Simulation summary

Formula & Functional & Result \\
\hline
monoclinic HfZrO$_4$ (001) [ferroelectric hafnia (100)] covered by HfO$_2$ (010) (Pbca) & r2SCAN+rVV10 & work of separation 3.72 J/m²; shortest distance across 2.04 Å; interface dipole -0.33 eV \\
TiH$_2$ (101) covered by Mo$_2$C (010) & r2SCAN+rVV10 & work of separation 3.49 J/m²; shortest distance across 1.82 Å; contact potential 0.250 eV \\